With r²SCAN, we obtain for SrCu2P4 [I4/mmm] a magnitude of CQ(Cu) of 8.33 MHz, a highest ν_NQR(Cu) of 4.17 MHz, a P-site Vzz of 8.25 ×10²¹ V/m² and a quadrupole asymmetry parameter for phosphorus of 0.96.

Calculations on Hg2SiS4 [I-42m] with DD-r2SCANH yield a calculated minimum direct band gap of 2.652 eV.